Computed values

We ran r2SCAN+rVV10 on Tl2CuI2F2 [No. 2] and found that its atomic volume is 26 Å³ per atom.